Crystal; Space group; System; Theory; Core-level binding energy shift due to initial-state effects [eV]
Gd3MoO7; No. 19; Mo 3d, reference: molybdenum, in space group 229; r2SCAN meta-GGA; 2.03
MnInO3; No. 194; Mn 2p, reference: ferromagnetic MnP, in space group 62; r2SCAN meta-GGA; 0.06